- CoNiSi (Pnma): DFT-PBEsol cell volume 125.3 Å³, number of atoms in the cell 12, volume per atom 10.44 Å³
- InGaO3 (R3c, no. 161): PET-MAD-S 1.6 (machine-learned potential) cell volume (hexagonal axes, Z = 6) 329.7 Å³
- Zr5AlSb3 (P63/mcm): DFT-r2SCAN cell volume (18 atoms) 382.1 Å³
- NdMn5Cu2O12 (Immm, no. 71): PBE+U cell volume (Z = 2) 420.0 Å³, volume per atom 10.50 Å³
- InGaN2 (P4/mmm, no. 123): revPBE cell volume 47.78 Å³, number of formula units Z 1
- rock salt VN (Fm-3m, no. 225): optB88-vdW cell volume 69.76 Å³, number of formula units Z 4
- SnGe3S4 (Cm, no. 8): PET-OMAD-S (machine-learned potential) cell volume 330.7 Å³, number of formula units Z 2
- LaPd2In2 (P2_1/m, no. 11): DFT-r2SCAN cell volume 432.6 Å³, number of atoms in the cell 20
- AgCu2Al (R3m, no. 160): DFT-r2SCAN cell volume (hexagonal axes, 24 atoms) 327.6 Å³
- Y12InAl7 (I4/mcm, no. 140): DFT-r2SCAN cell volume (80 atoms) 2146 Å³
- Ca16MnZr15O48 (P-1): r2SCAN0 cell volume (80 atoms) 1006 Å³, volume per atom 12.57 Å³
- KLiUF8 (I-4, no. 82): r2SCAN+U cell volume 332.9 Å³, number of formula units Z 2